With r2SCAN+rVV10 with HSE06 band edges, we obtain for a Hᵢ center in Li₂HPO₃·H₂O (space group P2₁/c) (in equilibrium with the phases into which the crystal would decompose) a midgap formation energy of 0.89 eV. With r2SCAN+rVV10 with HSE06 band edges, we obtain for a N(Te) center in stannite-type Cu₂ZnSiTe₄ (in the growth that favours it most) a midgap formation energy of 3.08 eV. With r2SCAN+rVV10 with HSE06 band edges, we obtain for N on S's site in K2Au2SnS4 (space group P-1) (site 2i at 0.28 0.41 0.78, in the growth that favours it most) a midgap formation energy of 3.50 eV. Calculations on an Asᵢ center in gallium aluminum arsenide GaAl₂As₃ (space group Cc) (in the growth that favours it most) with r2SCAN with HSE06 band edges (remark: further charges may be stable) yield a midgap formation energy of 3.70 eV. Calculations on a V(In) center in indium(III) bromide (InBr₃) (space group R3̄) (in the growth that favours it most) with r2SCAN+rVV10 with HSE06 band edges yield a midgap formation energy of 4.76 eV. With r2SCAN with HSE06 band edges, we obtain for a V(Ba) center in barium arsenate (Ba₃(AsO₄)₂) (space group R3̄m) (site 6c at 0 0 0.21, in the growth that favours it most) a midgap formation energy of -0.66 eV. With r2SCAN+rVV10 with HSE06 band edges, we obtain for a V(Ga) center in CdGaSbS (space group R3m) (in the growth that favours it most) (remark: further charges may be stable) a midgap formation energy of 1.83 eV. With r2SCAN with HSE06 band edges, we obtain for a Pd(Al) center in aluminum nitride (AlN) (in the growth that favours it most) a midgap formation energy of 5.31 eV.